First-principles data

HSE06 predicts that a Pd dopant on a Hf site (Pd<sub>Hf</sub>) in HfO<sub>2</sub> (No. 29) has a transition level above valence band (-1/-2) of 2.77 eV, a transition level below conduction band (-1/-2) of 3.31 eV, a transition level above valence band (-2/-3) of 3.82 eV, a transition level below conduction band (-2/-3) of 2.26 eV, a transition level above valence band (-3/-4) of 4.45 eV and a transition level below conduction band (-3/-4) of 1.63 eV.